DFT results

compound  space group  functional  total magnetic moment [μB per formula unit]
PbBe2(PO4)2  No. 14  r²SCAN  0.00